Formula; Space group; System; Functional; Remark; Result
HfTaC2 (hafnium tantalum carbide); P4/nmm; (100) face, thickness t = 9.6 Å; r²SCAN; -; mean density of states in a window of roughly ±0.2 eV centred on EF 0.340 states/eV per atom
MgTi2N (magnesium titanium nitride); C2/m; lattice fixed to that of MgZr2N; WC; -; "mean density of states in a window of roughly ±0.2 eV centred on EF 0.840 states/eV per atom; Fermi-surface average of vF 2.474 10⁵ m/s"
Cu2RhAl3; Cmmm; -; LDA; -; mean density of states in a window of roughly ±0.2 eV centred on EF 0.233 states/eV per atom
intermetallic Sc3Zn2In; P4/mmm; -; r²SCAN; -; "mean density of states in a window of roughly ±0.2 eV centred on EF 0.678 states/eV per atom; Drude ħω_p (rms average over x, y and z) 3.236 eV; free-carrier plasma energy in the ab plane 3.664 eV; unscreened plasma frequency along c 2.135 eV; orientation-averaged ρλ product 17.98 10⁻¹⁶ Ω m²; in-plane ρλ product 14.98 10⁻¹⁶ Ω m²"
Ti2N; P-3m1; -; BEEF-vdW; -; "mean density of states in a window of roughly ±0.2 eV centred on EF 1.070 states/eV per atom; Fermi-surface average of vF 2.056 10⁵ m/s; Drude ħω_p (rms average over x, y and z) 3.825 eV; free-carrier plasma energy in the ab plane 3.662 eV; unscreened plasma frequency along c 4.133 eV; orientation-averaged ρλ product 8.206 10⁻¹⁶ Ω m²"
Sc2SnP (scandium tin phosphide); Cmcm; lattice fixed to that of Sc2GaP; r²SCAN; -; mean density of states in a window of roughly ±0.2 eV centred on EF 0.356 states/eV per atom
Al3Zr (zirconium trialuminide); P4/mmm; lattice fixed to that of Mg3Zr; r2SCAN-L; -; "mean density of states in a window of roughly ±0.2 eV centred on EF 0.798 states/eV per atom; Fermi-surface average of vF 4.169 10⁵ m/s"
Mn4STe3; R3m; -; GGA-PBEsol; not the ground state; "mean density of states in a window of roughly ±0.2 eV centred on EF 0.648 states/eV per atom; near-EF spin polarization -41.53 %; largest on-site spin moment 4.314 μ_B"
LuPtGe3 (lutetium platinum germanide); I4mm; -; HSE; -; mean density of states in a window of roughly ±0.2 eV centred on EF 0.239 states/eV per atom
ordered In0.5Ga0.5Bi; P-4m2; lattice fixed to that of InGaSb2; HSE; -; mean density of states in a window of roughly ±0.2 eV centred on EF 0.018 states/eV per atom
RuPd2NiSi4 (ruthenium palladium nickel silicide); Pm; +0.5% [010] uniaxial strain; r²SCAN; -; "mean density of states in a window of roughly ±0.2 eV centred on EF 0.220 states/eV per atom; strain energy Es 0.150 meV atom⁻¹; uniaxial normal stress (compression negative) 0.583 GPa"
Y3AlN; Pm-3m; -; N12; -; "mean density of states in a window of roughly ±0.2 eV centred on EF 0.388 states/eV per atom; Hill-averaged shear modulus GH 69.82 GPa; aggregate Young's modulus Y (VRH) 168.8 GPa; elastic modulus C11 198.3 GPa; elastic modulus C12 46.00 GPa; elastic modulus C44 65.88 GPa"